h-BN [P63/mmc], Mg on B's site next to interstitial H / DFT-r2SCAN / metastable transition level above valence band (0/-1) 4.49 eV / metastable transition level above valence band (-1/-2) 4.19 eV
HfO2 [Pca21], Ta on Hf's site next to interstitial H / DFT-r2SCAN (remark: some electrons of Ta_Hf–H_i(-5) may be the host's own) / metastable transition level above valence band (-4/-5) 4.69 eV